Sc6C2NS3 (No. 12)
functional: DFT (r2SCAN)
CIELAB lightness L*: 65
colour parameter a*: -4
CIELAB b*: 2
chroma (C*ab): 5

film of TaO2(110) on Ti2N(210)
functional: r²SCAN+rVV10
ideal work of separation: 2.73 J m-2
shortest interfacial contact distance: 1.92 Å
contact potential difference Φ(TaO2) − Φ(Ti2N): -0.583 eV

ScHf2Mg2 (No. 139)
functional: DFT (r2SCAN)
DOS within ~0.2 eV of EF: 0.872 states/eV per atom
polycrystalline shear modulus in the Voigt-Reuss-Hill approximation: 37.53 GPa
Hill Young's modulus EH: 95.01 GPa
single-crystal elastic constant C11: 119.0 GPa
single-crystal elastic constant C12: 39.58 GPa
single-crystal elastic constant C13: 50.72 GPa

NdZr3Ta2 (P21/c)
functional: DFT (r2SCAN)
atomic volume: 23.4 Å³ per atom

GaYBa2Te5 (No. 36)
functional: r²SCAN+SOC
remark: The undoped crystal's own electrons and holes change the coefficient by 10 μV/K or more up to 10¹⁸ per cm³ at 600 K and up to 10¹⁹ at 900 K, and the second set's often at heavier doping and lower temperature too. Those values, of which some even have their sign reversed, hang on the gap, and on giving electrons and holes the same relaxation time. r2SCAN usually makes a gap too narrow. HSE06 gives these bands a gap of 0.82 eV
intrinsic Seebeck coefficient along the c axis at 300 K: -545 μV K⁻¹
intrinsic Seebeck coefficient along the c axis at 600 K: -259 μV K⁻¹
intrinsic Seebeck coefficient along the c axis at 900 K: -173 μV K⁻¹

WHoB4 (No. 55), neutral point defect V(W), under tungsten-rich conditions
functional: DFT (r2SCAN)
E_form: 3.41 eV

ZnIrZr (No. 63)
functional: DFT (r2SCAN)
bare conduction-electron plasma energy Ep: 4.98 eV
smallest principal value of unscreened ħω_p: 3.56 eV
lowest-energy plasmon: 14.55 eV
percentage of solar radiation absorbed by an opaque slab: 47 %
light transmittance τv of a 10 nm layer: 31 %
width of the photon-energy range with hyperbolic dispersion: 0.00 eV

FeCsO2 (No. 61)
functional: r²SCAN+U
K0: 60 GPa

Cr9Sr6O2S22 (No. 148), at a temperature of 600 K
functional: DFT (r2SCAN)
frequency at which the normalised accumulated lattice thermal conductivity for 100 nm crystallites reaches 50%: 38 cm⁻¹
frequency at which the normalised accumulated lattice thermal conductivity for 100 nm crystallites reaches 90%: 125 cm⁻¹

melt-quenched amorphous Ge0.44Te0.56
functional: r²SCAN+rVV10
remark: a learned potential made the glass; this method failed its lab check; its conductivities tend to be low
thermal conductivity (Allen-Feldman, 600 K): 0.156 W/(m K)

Zn2TaTi (No. 123)
functional: DFT-PBEsol
K0: 147 GPa

In2Ca3Br8 (No. 166)
functional: r²SCAN+rVV10
shear modulus of elasticity: 5 GPa
Young's modulus: 14 GPa

GaBiCa2O6 (No. 14), point defect Ga(Ca), reservoirs: phases into which the host would decompose
functional: r²SCAN with HSE06 band edges
remark: further charges may be stable
formation energy E_f of the defect with charge +1 for a Fermi level at the top of the valence band: -0.33 eV
formation energy E_f of the defect with charge -1 for a Fermi level at the top of the valence band: 5.11 eV

TaCa2Li3Se6 (No. 12)
functional: DFT (r2SCAN)
mean Bader basin volume V_Bader of Li: 4.1 Å3
mean Bader basin volume V_Bader of Ca: 13.4 Å3
mean Bader basin volume V_Bader of Ta: 13.5 Å3
mean Bader basin volume V_Bader of Se: 36.1 Å3

SnSrBr6 (No. 225)
functional: hybrid DFT (HSE06)
calculated minimum vertical band gap: 1.943 eV

SnPb4Au2Pt4Zr4Mg (No. 82), (210)-oriented surface
functional: r²SCAN+rVV10
surface energy: 1.42 J m-2